Calculated properties

Compound; Symmetry; Functional; Result; measured
tetragonal Li2CaTiO4; I-42m; DFT-r2SCAN; "density 3.10 g/cm³; E_compound − E_competing phases 25 meV/atom; cohesive energy (E_coh) 5.59 eV per atom"; -
hexagonal Re6BC3; P-6m2; DFT-r2SCAN; "density 17.57 g/cm³; E_compound − E_competing phases 30 meV/atom; cohesive energy (E_coh) 7.54 eV per atom; density of states at the Fermi level 0.23 per eV per atom"; -
monoclinic lutetium tantalate (LuTaO4); P2_1; DFT-PBE; "density 10.09 g/cm³; E_compound − E_competing phases 72 meV/atom; cohesive energy (E_coh) 7.28 eV per atom"; LuTaO4 (phase not stated): density = 9.75 g/cm³
tetragonal TiNb2O3; P4/mmm; DFT-r2SCAN; average volume per atom 12.1 Å^3/atom; -
tetragonal Cs2AlTaO5; P4/nmm; DFT-r2SCAN; net magnetic moment μ 0.00 Bohr magnetons per atom; -
trigonal Y2CF2; P-3m1; r2SCAN+D4; average volume per atom 14.6 Å^3/atom; -
CsRbS8; C2; DFT-r2SCAN; average volume per atom 37.0 Å^3/atom; -
Al3P2N; Imm2; DFT-PBEsol; E_form -0.73 eV per atom; -
cubic Lu2RhIr; Fm-3m; DFT-r2SCAN; bulk resistivity at room temperature 4.3 μΩ·cm; -
NaLuTe2; P-3m1; DFT-HSE06; calculated minimum vertical gap between the valence and conduction bands 2.85 eV; -
Ca5Mg4In; P4/mmm; DFT-r2SCAN; net magnetic moment μ 0.00 Bohr magnetons per atom; -
SmGa2; P6/mmm; DFT-r2SCAN; "density 7.37 g/cm³; E_compound − E_competing phases -67 meV/atom; density of states at the Fermi level 0.38 per eV per atom"; -